{"compound": "Ti4CoGa", "space_group": "P4/mcc", "method": "r²SCAN", "formation energy [eV per atom]": -0.3}
{"compound": "LiGeBO4", "space_group": "#82", "system": "Sb_Ge defect", "method": "r2SCAN with HSE06 band edges", "remark": "further charges may be stable", "zero phonon line (hole capture at charge -1) [eV]": 3.91, "relaxation energy (hole capture at charge -1) [eV]": 1.62, "mean phonon energy (hole capture at charge -1) [meV]": 60, "lower bound on the Huang Rhys factor (hole capture at charge -1)": 26.8, "classical barrier to nonradiative capture (hole capture at charge -1) [eV]": 0.81, "emission peak if radiative (hole capture at charge -1) [eV]": 2.29}
{"compound": "2H-vanadium diselenide", "system": "ultrathin sheet, 3L", "method": "rVV10", "cleavage energy [J/m²]": 0.4}
{"compound": "LuNiO3", "space_group": "P21/c", "system": "neutral Ni vacancy, site 2a at 0 0 0, Ni-rich", "method": "r2SCAN+U", "change of net moment [μB]": -4}
{"compound": "ordered CuGaTe0.5S1.5", "space_group": "#5", "system": "vanadium incorporated on the Cu sublattice", "method": "HSE", "transition level above valence band (+1/-1) [eV]": 1.41, "transition level below conduction band (+1/-1) [eV]": 0.36}
{"compound": "ordered Ba0.2Sr0.8Tl", "space_group": "#123", "method": "r²SCAN", "field gradient Vzz (Ba) [×10²¹ V/m²]": -3.80, "field gradient's asymmetry (Ba)": 0.00, "quadrupole coupling size (Ba) [MHz]": 21.7, "highest NQR line (Ba) [MHz]": 10.8}
{"compound": "Cu3(PO4)2 (copper(II) phosphate)", "space_group": "#2", "method": "Boltzmann equation in the hybrid HSE06", "share of the lattice thermal conductivity that is tunnelling between modes in HSE06 at 300 K [%]": 4.11, "mean width of the phonons, as a share of their frequency, in HSE06 at 300 K [%]": 1.8}
{"compound": "AlTeBr", "space_group": "C2/m", "method": "r2SCAN+rVV10", "band centre from the valence band top (filled shells, Br 4p) [eV]": -2.04}
{"compound": "ZnO (zinc oxide)", "system": "F_O-Si_Zn associate", "method": "r²SCAN", "lowest energy found relative to the nearest pair (charge +3, 3.23 Å apart) [eV]": -0.61, "lowest energy found relative to the nearest pair (charge +3, 3.79 Å apart) [eV]": -0.70, "lowest energy found relative to the nearest pair (charge +3, 4.57 Å apart) [eV]": -0.78}
{"compound": "K4AgZn3F12", "space_group": "Im-3m", "method": "r²SCAN", "formation energy [eV per atom]": -2.6}
{"compound": "WSr2BaO6", "space_group": "#14", "method": "HSE", "calculated band gap [eV]": 4.4}
{"compound": "diyttrium carbide (0001) [R-3m] on a boron nitride (110) [F-43m] substrate", "method": "r2SCAN+rVV10", "shortest distance across [Å]": 2.25, "interface dipole [eV]": -0.402}
{"compound": "VBiCa2O6", "space_group": "#36", "system": "Vac_Bi defect", "method": "r2SCAN with HSE06 band edges", "emission width at 300 K (electron capture at charge -2) [eV]": 0.56}
{"compound": "amorphous InAsTe (atomic ratio In:As:Te = 8:16:76)", "method": "r2SCAN+rVV10", "remark": "a learned potential made the glass; this method failed its lab check; its conductivities tend to be low", "Allen-Feldman thermal conductivity at 300 K [W/(m K)]": 0.127, "thermal diffusivity at 300 K [mm²/s]": 0.111}
{"compound": "CuLi3O3", "space_group": "#136", "system": "temperature: 300", "method": "Boltzmann equation in PET-OMat, on a structure that the potential relaxed and DFT didn't", "mean lattice thermal conductivity at 300 K by the Boltzmann equation in a learned potential [W/(m K)]": 4.95, "lattice thermal conductivity in its best direction at 300 K by the Boltzmann equation in a learned potential [W/(m K)]": 5.29, "lattice thermal conductivity in its worst direction at 300 K by the Boltzmann equation in a learned potential [W/(m K)]": 4.27, "ratio of the best direction's lattice thermal conductivity to the worst's at 300 K by the Boltzmann equation in a learned potential": 1.24, "mean lattice thermal conductivity with one isotope of each element at 300 K by the Boltzmann equation in a learned potential [W/(m K)]": 4.98, "mean width of the phonons, as a share of their frequency, at 300 K by the Boltzmann equation in a learned potential [%]": 5.31}
{"compound": "Al9Rh2", "space_group": "#14", "method": "r²SCAN", "reflectance (450 nm) [%]": 63, "reflectance (550 nm) [%]": 58, "reflectance (633 nm) [%]": 57, "reflectance (650 nm) [%]": 58}